Simulation summary

Crystal	Space group	Functional	Unit cell volume (hexagonal axes) [Å³]	Number of formula units Z
BiRbS<sub>2</sub>	R-3m	DFT-r2SCAN	346.0	3